orthorhombic ordered Ba<sub>2</sub>Sb<sub>0.75</sub>As<sub>0.25</sub> in Amm2 was studied in r2SCAN+SOC, where its electronic density of states near the Fermi level (within about 0.4 eV) equals 0.558 states/eV per atom and its mixing energy relative to Ba<sub>2</sub>As and Ba<sub>2</sub>Sb in the I4/mmm structure equals 7.310 meV per atom.
orthorhombic Mg<sub>3</sub>Al in Fmmm was studied in r²SCAN, where its electronic density of states near the Fermi level (within about 0.4 eV) equals 0.392 states/eV per atom and its Γ-point frequency of the computational cell's topmost phonon branch equals 291.7 cm-1.
HfW2AlC2 in P63/mmc was studied in LAK, where its electronic density of states near the Fermi level (within about 0.4 eV) equals 0.432 states/eV per atom.
Se substituting for N (next to 3 Hf and 3 Zr) in Hf3Zr4TiN8 in R-3m (1 in 16) was studied in GGA-PBEsol, where its electronic density of states near the Fermi level (within about 0.4 eV) equals 0.348 states/eV per atom.